## lithium niobite (NbLiO2)
hybrid DFT (HSE06) results
volume of the conventional unit cell: 75.36 Å³
number of formula units Z: 2